DFT results

At the HSE06 + spin-orbit coupling level, electron carriers in arsenopyrite-type rhodium diantimonide shows a thermopower S with 1e+18 carriers/cm³ at 300 K of -168 uV/K, a thermopower S with 1e+19 carriers/cm³ at 300 K of -251 uV/K, a thermopower S with 1e+20 carriers/cm³ at 300 K of -142 uV/K and a thermopower S with 1e+21 carriers/cm³ at 300 K of -65 uV/K.
At the hybrid DFT (HSE06) level, Zr3GeP (Cmcm) shows an elastic Debye temperature θ_D of 378.5 K.
According to DFT-LDA, rhombohedral CaCu3Si3GeO12 (R-3, No. 148) has a net magnetization of 0.15 μ_B/atom.
According to DFT (r2SCAN), tetragonal CuAgZn2 (P4/mmm, No. 123) has a bare plasma frequency ω_pl of 9.38 eV, a root mean square (RMS) electron velocity on the Fermi surface of 13.9 ×10⁵ m/s, a ρλ of 7.93 ×10⁻¹⁶ Ω m², a minimum plasma frequency of 9.26 eV, a plasma frequency along the direction where it is highest of 9.44 eV and a product of bulk resistivity and mean free path (ρ_0λ) along the optimal axis of 7.73 ×10⁻¹⁶ Ω m².
At the DFT (r2SCAN) level, orthorhombic CaNbO3 (Imma, No. 74) shows a formation energy from the elements of -3.04 eV atom⁻¹.
At the DFT (r2SCAN) level, a defect pair of N-site S and a N vacancy in wurtzite aluminum nitride shows an E_b ((S_{N}–V_{N}) (q = +3) formed from S_{N} (q = +1) + V_{N} (q = +2), energy cost of separating the pair) of -0.83 eV, an E_b ((S_{N}–V_{N}) (q = +2) formed from S_{N} (q = +1) + V_{N} (q = +1), energy cost of separating the pair) of -0.34 eV, an E_b ((S_{N}–V_{N}) (q = +1) formed from S_{N} (q = +1) + V_{N} (q = 0), energy cost of separating the pair) of 0.49 eV, an E_b ((S_{N}–V_{N}) (q = 0) formed from S_{N} (q = +1) + V_{N} (q = -1), energy cost of separating the pair) of 1.26 eV, an E_b ((S_{N}–V_{N}) (q = -1) formed from S_{N} (q = 0) + V_{N} (q = -1), energy cost of separating the pair) of 1.60 eV and an E_b ((S_{N}–V_{N}) (q = -2) formed from S_{N} (q = 0) + V_{N} (q = -2), energy cost of separating the pair) of 1.46 eV.
According to SevenNet-0 (machine-learned potential), Hf2Zr8CuAu (I4/mmm) has an aggregate shear-wave velocity V_S of 1.196 km/s and an elastic Debye temperature θ_D of 145.3 K.
According to mTASK, seligmannite PbCuAsS3 (with r2SCAN cell and atomic positions) has a computed electronic band gap of 1.78 eV. Experiment gives it a band gap of 1.31 eV (orthorhombic).
At the SCAN level, orthorhombic MoAl5 (Amm2, No. 38) shows a D(E) averaged from about 0.2 eV below to about 0.2 eV above E_F of 0.430 states/eV per atom.
According to DFT (r2SCAN), rhombohedral YNi4As2 (R-3m, No. 166) has a reflectance (λ = 450 nm) of 39 %, a reflectance (λ = 550 nm) of 48 %, a reflectance (λ = 633 nm) of 52 % and a reflectance (λ = 650 nm) of 51 %.
According to DFT (r2SCAN), hexagonal CaC6 (P63/mmc, No. 194) has a CIE L* of 86, a color coordinate a* of -2, a CIELAB b* of 8 and a CIELAB chroma C* of 9.
At the DD-RSH-CAM level, monoclinic Ba2ZnAsSb (P21/m, No. 11) shows a computed maximum gap around the Fermi energy of 1.033 eV and a computed energy of the lowest unoccupied state relative to the highest occupied state of 1.033 eV.
At the r²SCAN + spin-orbit coupling level, electrons in Sr6Se5 (C2/m) (remark: The undoped crystal's own electrons and holes change the coefficient by 10 μV/K or more up to 10¹⁹ per cm³ at 600 K and up to 10²⁰ at 900 K, and the second set's often at heavier doping and lower temperature too. Those values hang on the gap, and on giving electrons and holes the same relaxation time. r2SCAN usually makes a gap too narrow. HSE06 gives these bands a gap of 0.71 eV) shows a peak thermoelectric power factor per relaxation time at 300 K of 11 ×10¹⁰ W/(m K² s), a peak thermoelectric power factor per relaxation time at 600 K of 26 ×10¹⁰ W/(m K² s) and a peak thermoelectric power factor per relaxation time at 900 K of 39 ×10¹⁰ W/(m K² s).
At the DFT (r2SCAN) level, GaRh2Se4 (Fd-3m) shows a wavelength of the reflectance dip of 610 nm and a reflectivity at the dip wavelength of 38 %.
According to DFT (r2SCAN), Ni8As2P (Immm) has a V_zz(As) of 2.87 ×10²¹ V/m², an EFG asymmetry parameter η at the As site of 0.24, an unsigned quadrupole coupling constant (QCC) of As of 21.6 MHz, a highest As NQR frequency of 10.9 MHz, a V_zz(P) of 3.87 ×10²¹ V/m² and an EFG asymmetry parameter η at the P site of 0.25.
At the DFT (r2SCAN) level, orthorhombic NbPt6Cu5 (Cmmm, No. 65) shows a niobium 4d density of states at the Fermi energy per eV per niobium atom of 0.50, a platinum 5d density of states at the Fermi energy per eV per platinum atom of 0.29 and a copper 3d density of states at the Fermi energy per eV per copper atom of 0.15.